Computed values

Formula, Symmetry, Functional, Result
Fe2ZrAl, Fm-3m, DFT-r2SCAN, mean Bader charge (Fe) -1.01 e; mean Bader charge (Zr) 1.23 e; mean Bader charge (Al) 0.78 e
K4BaU3O12, Im-3m, DFT-r2SCAN, mean Bader charge (K) 0.87 e; mean Bader charge (Ba) 1.62 e; mean Bader charge (U) 2.99 e; mean Bader charge (O) -1.17 e
Mg5Sn2Ge2, Cmce, DFT-r2SCAN, mean Bader charge (Mg) 1.54 e; mean Bader charge (Sn) -1.55 e; mean Bader charge (Ge) -2.30 e
Mg3Cr2Si3O12, Ia-3d, r²SCAN+U, mean Bader charge (Mg) 1.79 e; mean Bader charge (Cr) 1.93 e; mean Bader charge (Si) 3.30 e; mean Bader charge (O) -1.60 e
Rb2MgZnBi2, Ibam, r²SCAN+rVV10, mean Bader charge (Rb) 0.71 e; mean Bader charge (Mg) 1.50 e; mean Bader charge (Zn) 0.25 e; mean Bader charge (Bi) -1.58 e
CsCl-type ScPt, -, DFT-r2SCAN, mean Bader charge (Sc) 1.69 e; mean Bader charge (Pt) -1.69 e
Pb2CuUSe5, Cmc2_1, r²SCAN+rVV10, mean Bader charge (Pb) 0.98 e; mean Bader charge (Cu) 0.40 e; mean Bader charge (U) 1.95 e; mean Bader charge (Se) -0.86 e
Hf3TeCl7, Cm, r²SCAN+rVV10, mean Bader charge (Hf) 1.87 e; mean Bader charge (Te) -0.77 e; mean Bader charge (Cl) -0.69 e
PdPtAgAu, R3m, DFT-r2SCAN, mean Bader charge (Pd) 0.06 e; mean Bader charge (Pt) -0.17 e; mean Bader charge (Ag) 0.20 e; mean Bader charge (Au) -0.09 e
Mn2Au8In, C2/m, DFT-r2SCAN, mean Bader charge (Mn) 1.03 e; mean Bader charge (Au) -0.37 e; mean Bader charge (In) 0.92 e
AuSc4SeS2, P2/m, DFT-r2SCAN, mean Bader charge (Au) -1.82 e; mean Bader charge (Sc) 1.63 e; mean Bader charge (Se) -1.48 e; mean Bader charge (S) -1.61 e
AuGa2Te4, P-42m, r²SCAN+rVV10, mean Bader charge (Au) -0.27 e; mean Bader charge (Ga) 0.67 e; mean Bader charge (Te) -0.27 e